{"formula": "MnCoS2", "sg": "P-4m2, tetragonal", "case": "two-dimensional structure, 1 layer thick", "xc": "PBEsol+DMFT", "largest persistent d-electron local moment in the paramagnet [μ_B]": 0.790, "largest equal-time local magnetic moment of any d shell [μ_B]": 2.168, "QP mass enhancement": 1.758}
{"formula": "V2WCr2", "sg": "R-3m, rhombohedral", "xc": "PBEsol+DMFT", "largest persistent d-electron local moment in the paramagnet [μ_B]": 0.137, "largest equal-time local magnetic moment of any d shell [μ_B]": 1.986, "QP mass enhancement": 1.201}
{"formula": "ZrVS3Se", "sg": "Pm", "case": "+1.5% uniaxial strain along [010], other dimensions held", "xc": "PBEsol+DMFT", "largest persistent d-electron local moment in the paramagnet [μ_B]": 1.061, "largest equal-time local magnetic moment of any d shell [μ_B]": 1.954, "QP mass enhancement": 1.945}
{"formula": "NbSnPtS6", "sg": "P3m1, trigonal", "xc": "PBEsol+DMFT", "largest persistent d-electron local moment in the paramagnet [μ_B]": 0.238, "largest equal-time local magnetic moment of any d shell [μ_B]": 1.683, "QP mass enhancement": 1.174}